Calculated properties

| compound | symmetry | functional | E_ad of F using r²SCAN [eV] |
|---|---|---|---|
| ZrTi₂Ge (010) surface | Cmcm, #63 | r2SCAN meta-GGA | -2.476 |